* KAg3O4 (Pm-3n): r2SCAN magnetic moment 0.0 μB/atom
* thallium(I) telluride (#194): HSE06+D3 magnetic moment 0.0 μB/atom
* Ge₆NbV₆ (#191): r2SCAN magnetic moment 0.0 μB/atom
* HfK₂O₉Zr₃ (#160): r2SCAN magnetic moment 0.0 μB/atom
* La2Mn3FeSi4 (P-4m2): r2SCAN magnetic moment 0.3 μB/atom
* Cs₃TaTe₄ (#161): r2SCAN magnetic moment 0.0 μB/atom
* Li₂RbSb (#59): r2SCAN magnetic moment 0.0 μB/atom
* CuLi₅S₃ (#156): HSE06 magnetic moment 0.0 μB/atom
* B₂Se₄Ta (#156): r2SCAN (remark: the magnetic order is undecided) magnetic moment 0.1 μB/atom
* Cu2IO6 (C2/m): r2SCAN magnetic moment 0.3 μB/atom
* BeCo₂Ti (#225): r2SCAN magnetic moment 0.0 μB/atom
* ordered Na₀.₂Li₀.₈ (#87): PBE magnetic moment 0.0 μB/atom